First-principles data

1. silicon (Si), substitutional P dopant neighboring interstitial Si (P_Si–Siᵢ): HSE06 (remark: P_Si–Si_i(0) has rearranged away from the named sites) association energy (Fermi level in the middle of the gap, positive if bound) 0.59 eV, association energy (neutral defects, positive if bound) 1.33 eV